Computed values

Compound & Functional & Remark & Result \\
\hline
K3Sb(0001) [P63/mmc] covered by BeF2(10-10) [P3121] & r2SCAN+rVV10 & - & work of separation 0.82 J m-2; shortest interfacial contact distance 2.36 Å; interfacial dipole shift 2.86 eV \\
Ibam SiSe2(010) on R3m BaTiO3(11-20) & r2SCAN+rVV10 & - & work of separation 0.27 J m-2; shortest interfacial contact distance 2.78 Å; interfacial dipole shift -0.22 eV \\
TiSi(001) [Pnma] covered by Ta4AlC3(0001) [P63/mmc] & r2SCAN+rVV10 & - & work of separation 3.77 J m-2; shortest interfacial contact distance 2.53 Å; junction contact potential 0.95 eV \\
Si(100) [Fd-3m] covered by MgTe(11-20) [P63mc] & r2SCAN+rVV10 & - & work of separation 1.27 J m-2; shortest interfacial contact distance 2.58 Å; interfacial dipole shift -0.571 eV \\
CaTiO3(001) [Pnma] covered by NaCl(110) [Fm-3m], fit 2 & r2SCAN+rVV10 & - & work of separation 0.859 J m-2; shortest interfacial contact distance 2.17 Å; interfacial dipole shift -1.10 eV \\
SrH2(100) [Pnma] covered by SrWO4(112) [I41/a] & r2SCAN+rVV10 & - & work of separation 1.10 J m-2; shortest interfacial contact distance 2.00 Å; interfacial dipole shift -0.129 eV \\
CdSnP2(110) [I-42d] covered by BeTe(110) [F-43m], fit 4 & r2SCAN+rVV10 & - & work of separation 0.57 J m-2; shortest interfacial contact distance 2.12 Å; potential step due to the interface dipole -0.14 eV \\
CuPd(110)/LiCl(110) & r2SCAN+rVV10 & this method failed a lab check: a work of adhesion's change between two substrates & work of separation 0.69 J m-2; work of adhesion (lesser of the work of separation and twice the metal surface energy) 0.69 J m-2; angle of contact 130 ° \\
Ga2AsP(100) [P-4m2] [zincblende (110)] covered by PbS(100) [Fm-3m] & r2SCAN+rVV10 & - & work of separation 0.45 J m-2; shortest interfacial contact distance 2.34 Å; interfacial dipole shift -0.89 eV \\
CaMg2N2(0001) [P-3m1] covered by PbSe(100) [Fm-3m] & r2SCAN+rVV10 & - & work of separation 0.713 J m-2; shortest interfacial contact distance 2.45 Å; interfacial dipole shift 0.868 eV \\
BaSnO3(110) [Pm-3m] covered by YAlO3(100) [Pnma] & r2SCAN+rVV10 & - & work of separation 2.03 J m-2; shortest interfacial contact distance 1.79 Å; interfacial dipole shift 0.447 eV \\
W(110) on Ti2N(101) (anti-rutile structure) & r2SCAN+rVV10 & - & work of separation 3.78 J m-2; work of adhesion (lesser of the work of separation and twice the metal surface energy) 3.78 J m-2; angle of contact 91.9 °; separation between the metal and substrate slabs 2.08 Å \\
P63/mmc Ti3AlC2(0001) on Fm-3m MgO(100) & r2SCAN+rVV10 & this method failed a lab check: work of separation & work of separation 0.875 J m-2 \\
Cu2ZnSiTe4(001) [I-42m] covered by Ti3AlN(100) [Pm-3m] & r2SCAN+rVV10 & this method failed a lab check: work of separation & work of separation 1.63 J m-2 \\
Amm2 BaTiO3(100) on P42/nmc ZrO2(001) & r2SCAN+rVV10 & - & work of separation 1.55 J m-2; shortest interfacial contact distance 1.92 Å; interfacial dipole shift -0.485 eV \\
P4/nmm BaZrN2(001) on P42/nmc ZrO2(001) & r2SCAN+rVV10 & - & work of separation 0.561 J m-2; shortest interfacial contact distance 2.81 Å; interfacial dipole shift -1.86 eV \\
InP(110) [F-43m] covered by GeO2(110) [P42/mnm] & r2SCAN+rVV10 & - & work of separation 0.694 J m-2; shortest interfacial contact distance 1.70 Å; interfacial dipole shift 1.70 eV \\
PbS(100) [Fm-3m] covered by MgSe(100) [Fm-3m] & r2SCAN+rVV10 & - & work of separation 0.40 J m-2; shortest interfacial contact distance 2.60 Å; interfacial dipole shift 0.42 eV \\
Mo5Ge3(110) [I4/mcm] covered by Au(111) [Fm-3m] & r2SCAN+rVV10 & - & work of separation 2.93 J m-2; shortest interfacial contact distance 2.69 Å; junction contact potential 0.85 eV \\
BeTe(110) [F-43m] covered by CaTiO3(001) [Pnma] & r2SCAN+rVV10 & - & work of separation 1.56 J m-2; shortest interfacial contact distance 1.56 Å; interfacial dipole shift -2.07 eV \\
SiSe2(110) [Ibam] covered by InGaZnO4(11-20) [R3m] & r2SCAN+rVV10 & - & work of separation 0.31 J m-2; shortest interfacial contact distance 2.90 Å; interfacial dipole shift 0.47 eV \\
Immm Rb2PtS2(011) on I-42d CuAlS2(101), fit 2 & r2SCAN+rVV10 & - & work of separation 0.617 J m-2; shortest interfacial contact distance 2.21 Å; interfacial dipole shift -2.42 eV \\
CuInTe2(001) [I-42d] covered by VRh3(100) [Pm-3m] & r2SCAN+rVV10 & this method failed a lab check: work of separation & work of separation 2.82 J m-2 \\
BaHfN2(001) [P4/nmm] covered by ThN(100) [Fm-3m] & r2SCAN+rVV10 & this method failed a lab check: work of separation & work of separation 0.762 J m-2 \\